| compound | symmetry | method | remark | result |
|---|---|---|---|---|
| Rb2K2Mn3O6 | C2/m | PBE+U | - | cell volume V (Z = 2) 527.8 Å³ |
| iron | Fm-3m | PBE | doubtful | cell volume V 41.25 Å³; number of atoms in the cell 4 |
| magnesium sulphide | P6_3mc | PBEsol | - | cell volume V (Z = 20) 901.1 Å³ |
| AcNi4Ge | P-6m2 | r2SCAN | - | cell volume V 92.28 Å³; number of formula units Z 1 |
| Sr3Al2As3P | C2 | PET-OMat-S (machine-learned potential) | - | cell volume V (36 atoms) 967.5 Å³ |
| Mg4ZnGa | P4/mmm | PBEsol | - | cell volume V 117.3 Å³; number of atoms in the cell 6 |
| iodine pentafluoride | P4 | vdW-DF-cx | - | cell volume V 158.9 Å³; number of atoms in the cell 6 |
| Ge3Te4 | R-3m | r2SCAN+rVV10 | - | cell volume V (hexagonal axes) 571.2 Å³; number of atoms in the cell 21 |
| B5P2As2Sb | R3m | LDA | - | cell volume V (hexagonal axes, 30 atoms) 406.5 Å³ |
| ScZr2N | Cmmm | HSE06 | - | cell volume V (8 atoms) 145.6 Å³ |
| NiCuIn4 | P4/mmm | PBEsol | - | cell volume V (6 atoms) 118.3 Å³ |
| Mg2AlTaO6 | R3 | HSE06 | - | cell volume V (hexagonal axes) 305.7 Å³; number of atoms in the cell 30 |